Simulation summary

r2SCAN predicts that Ca2CuAu4Si3 in P-4m2 has an energy above the ground-state hull of 41 meV per atom, a cohesive energy of 4.06 eV per atom, a DOS at the Fermi level of 0.30 per eV per atom, an unrenormalized Sommerfeld coefficient γ0 of 7.0 mJ/(mol K²), a volumetric mass density of 8.94 g cm⁻³ and a spin-orbit-corrected formation energy per atom of -0.509 eV per atom.

r2SCAN gives Ni2IrSn4 in R-3m an energy above the ground-state hull of 56 meV per atom, a cohesive energy of 4.40 eV per atom, a DOS at the Fermi level of 0.37 per eV per atom, an unrenormalized Sommerfeld coefficient γ0 of 6.09 mJ/(mol K²), a volumetric mass density of 9.82 g cm⁻³ and a spin-orbit-corrected formation energy per atom of -0.184 eV per atom.

r2SCAN predicts that SrZrRh2 in P4/mmm, No. 123 has an energy above the ground-state hull of 48 meV per atom, a cohesive energy of 5.18 eV per atom, a DOS at the Fermi level of 0.33 per eV per atom, an unrenormalized Sommerfeld coefficient γ0 of 3.16 mJ/(mol K²) and a volumetric mass density of 7.87 g cm⁻³.

r2SCAN predicts that ScIr3B3 in P63/m, No. 176 has an energy above the ground-state hull of 103 meV per atom, a cohesive energy of 6.86 eV per atom, a DOS at the Fermi level of 0.36 per eV per atom, an unrenormalized Sommerfeld coefficient γ0 of 5.88 mJ/(mol K²), a volumetric mass density of 12.75 g cm⁻³ and a spin-orbit-corrected formation energy per atom of -0.565 eV per atom.

r2SCAN predicts that Pd2ZnIn2 in P-3m1, No. 164 has an energy above the ground-state hull of 15 meV per atom, a cohesive energy of 3.42 eV per atom, a DOS at the Fermi level of 0.29 per eV per atom, an unrenormalized Sommerfeld coefficient γ0 of 3.40 mJ/(mol K²) and a volumetric mass density of 9.16 g cm⁻³.

r2SCAN gives YPd4Ga8 in I4/mmm, No. 139 an energy above the ground-state hull of 55 meV per atom, a cohesive energy of 3.88 eV per atom, a DOS at the Fermi level of 0.27 per eV per atom, an unrenormalized Sommerfeld coefficient γ0 of 8.3 mJ/(mol K²) and a volumetric mass density of 8.43 g cm⁻³.

r2SCAN predicts that ScRh3Zn2 in P-3m1, No. 164 has an energy above the ground-state hull of 14 meV per atom, a cohesive energy of 4.58 eV per atom, a DOS at the Fermi level of 0.41 per eV per atom, an unrenormalized Sommerfeld coefficient γ0 of 5.82 mJ/(mol K²) and a volumetric mass density of 9.41 g cm⁻³.

r2SCAN+rVV10 gives La4P3Te in P63/mmc, No. 194 an energy above the ground-state hull of 7 meV per atom, a cohesive energy of 5.63 eV per atom, a DOS at the Fermi level of 0.24 per eV per atom, an unrenormalized Sommerfeld coefficient γ0 of 4.56 mJ/(mol K²), a volumetric mass density of 5.52 g cm⁻³ and a spin-orbit-corrected formation energy per atom of -1.873 eV per atom.

r2SCAN+rVV10 predicts that Ag2HgGeSe4 in I-42m has an energy above the ground-state hull of 23 meV per atom, a cohesive energy of 2.96 eV per atom, a DOS at the Fermi level of 0.003 per eV per atom, an unrenormalized Sommerfeld coefficient γ0 of 0.056 mJ/(mol K²), a volumetric mass density of 6.40 g cm⁻³ and a spin-orbit-corrected formation energy per atom of -0.220 eV per atom.

r2SCAN gives VPd4Pt3 in Pmmn, No. 59 an energy above the ground-state hull of 18 meV per atom, a cohesive energy of 5.02 eV per atom, a DOS at the Fermi level of 1.00 per eV per atom, an unrenormalized Sommerfeld coefficient γ0 of 18.80 mJ/(mol K²), a volumetric mass density of 14.91 g cm⁻³ and a spin-orbit-corrected formation energy per atom of -0.252 eV per atom.

Experimentally, ZrSi (Pnma) has a density of 5.56 g/cm³ (B27 orthorhombic). r2SCAN gives α-ZrSi in Pnma an energy above the ground-state hull of 0.0 meV per atom, a cohesive energy of 6.16 eV per atom, a DOS at the Fermi level of 0.22 per eV per atom, an unrenormalized Sommerfeld coefficient γ0 of 1.06 mJ/(mol K²) and a volumetric mass density of 5.61 g cm⁻³.

Experimentally, Ni2ZrGa (Fm-3m) has a Sommerfeld coefficient of 17.32 mJ/(mol K²) (Heusler). r2SCAN predicts that L21 Ni2ZrGa has an energy above the ground-state hull of 66 meV per atom, a cohesive energy of 5.00 eV per atom, a DOS at the Fermi level of 0.80 per eV per atom, an unrenormalized Sommerfeld coefficient γ0 of 7.56 mJ/(mol K²) and a volumetric mass density of 8.30 g cm⁻³.

r2SCAN gives Li2CrVSe4 in P2/m, No. 10 an energy above the ground-state hull of 17 meV per atom, a cohesive energy of 3.80 eV per atom, a DOS at the Fermi level of 0.05 per eV per atom, an unrenormalized Sommerfeld coefficient γ0 of 0.96 mJ/(mol K²) and a volumetric mass density of 4.81 g cm⁻³.

r2SCAN gives MgHfZr2 in P4/mmm, No. 123 an energy above the ground-state hull of 26 meV per atom, a cohesive energy of 4.86 eV per atom, a DOS at the Fermi level of 0.96 per eV per atom, an unrenormalized Sommerfeld coefficient γ0 of 9.08 mJ/(mol K²), a volumetric mass density of 6.97 g cm⁻³ and a spin-orbit-corrected formation energy per atom of -0.003 eV per atom.

r2SCAN gives Ti3VAl2 in P-3m1 an energy above the ground-state hull of 1 meV per atom, a cohesive energy of 4.66 eV per atom, a DOS at the Fermi level of 0.60 per eV per atom, an unrenormalized Sommerfeld coefficient γ0 of 8.46 mJ/(mol K²) and a volumetric mass density of 4.30 g cm⁻³.

r2SCAN predicts that YMg11Ni in C2/m has an energy above the ground-state hull of 36 meV per atom, a cohesive energy of 2.15 eV per atom, a DOS at the Fermi level of 0.53 per eV per atom, an unrenormalized Sommerfeld coefficient γ0 of 16.4 mJ/(mol K²) and a volumetric mass density of 2.43 g cm⁻³.